r2SCAN run on BaN8SrV4 (P-31m) finished: mean Bader basin volume (Ba) = 23.4 Å³, mean Bader basin volume (Sr) = 18.0 Å³, mean Bader basin volume (V) = 8.1 Å³, mean Bader basin volume (N) = 16.6 Å³
r2SCAN+SOC run on Nb8AlGaGe2 (P422) finished: formation energy = -0.38 eV/atom
r2SCAN run on Pd2SnSr (R-3m) finished: electrons per atom (filled shells, Pd 4d) = 9.5, band centre from the Fermi level (filled shells, Pd 4d) = -3.00 eV, electrons per atom (filled shells, Sn 5s) = 1.5, band centre from the Fermi level (filled shells, Sn 5s) = -7.81 eV, electrons per atom (filled shells, Sn 5p) = 3.1, band centre from the Fermi level (filled shells, Sn 5p) = -2.78 eV
r2SCAN run on O8P2SrTe (P2_1/c) finished: bulk modulus = 66 GPa